DFT results

[DFT (r2SCAN)] LaPt2Ge2 (P21/m): unscreened intraband plasma energy = 4.39 eV, unscreened plasma energy (minimum over polarisation directions) = 2.18 eV, lowest plasmon energy = 13.22 eV, negative of the ratio of the real to the imaginary part of the permittivity at 633 nm = 0.23, total solar absorptance of an opaque surface = 43 %, luminous transmittance of a 10 nm thick film = 37 %
[hybrid DFT (HSE06)] Rb2AmCl6 (rubidium americium chloride) (I4/m, no. 87): theoretical smallest valence-to-conduction band separation at the same k-point = 1.84 eV